Computed values

crystal & space group & theory & average distance from the Rh site to its 12 nearest neighbors [Å] \\
\hline
Ir1 Rh2 V3 & C2/m, no. 12 & DFT (r2SCAN) & 2.674 \\